First-principles data

BaV₄O₉ (space group P2/c, No. 13)
functional: r²SCAN+U
a-axis CTE at 300 K: 21.0 10⁻⁶/K
coefficient of linear thermal expansion (CLTE) parallel to b at 300 K: 7.8 10⁻⁶/K
c-axis CTE at 300 K: 5.8 10⁻⁶/K

Nb₅Si₃ (space group I4/mcm, No. 140)
functional: DFT-r2SCAN
a-axis CTE at 300 K: 5.8 10⁻⁶/K
coefficient of linear thermal expansion (CLTE) parallel to b at 300 K: 5.8 10⁻⁶/K
c-axis CTE at 300 K: 6.2 10⁻⁶/K
lab value: linear thermal expansion coefficient 7.3 10⁻⁶/K, linear thermal expansion coefficient 4.6 10⁻⁶/K (β, tetragonal, along c)

SrCu2O2 (space group I41/amd)
functional: DFT-r2SCAN
a-axis CTE at 300 K: 29.0 10⁻⁶/K
coefficient of linear thermal expansion (CLTE) parallel to b at 300 K: 29.0 10⁻⁶/K
c-axis CTE at 300 K: -16.9 10⁻⁶/K

Ni₂In₃ (space group P3̄m1, No. 164)
functional: DFT-r2SCAN
a-axis CTE at 300 K: 16.2 10⁻⁶/K
coefficient of linear thermal expansion (CLTE) parallel to b at 300 K: 16.2 10⁻⁶/K
c-axis CTE at 300 K: 10.7 10⁻⁶/K

TaZn₂ (space group P6₃/mmc, No. 194)
functional: DFT-r2SCAN
a-axis CTE at 300 K: 10.0 10⁻⁶/K
coefficient of linear thermal expansion (CLTE) parallel to b at 300 K: 10.0 10⁻⁶/K
c-axis CTE at 300 K: 10.9 10⁻⁶/K

BaPd5 (space group P6/mmm)
functional: DFT-r2SCAN
a-axis CTE at 300 K: 13.0 10⁻⁶/K
coefficient of linear thermal expansion (CLTE) parallel to b at 300 K: 13.0 10⁻⁶/K
c-axis CTE at 300 K: 11.8 10⁻⁶/K

YTa₇O₁₉ (space group P6̄c2, No. 188)
functional: DFT-r2SCAN
a-axis CTE at 300 K: 8.4 10⁻⁶/K
coefficient of linear thermal expansion (CLTE) parallel to b at 300 K: 8.4 10⁻⁶/K
c-axis CTE at 300 K: 0.6 10⁻⁶/K